Computed values

| compound | space group | method | remark | result |
|---|---|---|---|---|
| BiPaS4 | P2/m | HSE06 | - | theoretical least direct gap 2.65 eV; theoretical band gap with spin-orbit coupling 2.23 eV; theoretical least direct gap with spin-orbit coupling 2.40 eV |
| RbNiCl3 | P63/mmc | r2SCAN+U | without LO-TO splitting | highest zone-center phonon 286 cm-1 |
| Hf3Al2 | P42/mnm | r2SCAN | - | rms displacement along one axis at 298 K (Hf) 0.076 Å; rms displacement along one axis at 298 K (Al) 0.077 Å |
| K2Ag2PuSe4 | C2/m | r2SCAN+rVV10 | - | volume 26.3 Å³/atom |